Crystal	Symmetry	System	Theory	Remark	Result
orthorhombic ZnSe₂O₅ (zinc diselenite)	Pbcn, orthorhombic	(110) slab, outermost layer O, subsurface Zn, from the bulk band edges	HSE06	-	E_vac − E_CBM 3.06 eV
tetragonal CoPd₅Cu₂	I4/mmm, tetragonal	-	r2SCAN	-	density of states at the Fermi level 0.57 per eV per atom
Pd₃Sn/AlGaN₂(0001) stack	-	-	r2SCAN with HSE06 band edges	this method failed its lab check	Ec − EF at the interface 1.94 eV; EF − Ev at the interface 2.25 eV
In2S3	I41/amd	-	r2SCAN	-	electron Fröhlich coupling constant 0.663; electron polaron binding energy Ep 24 meV; m*_pol (electron) 0.21 m₀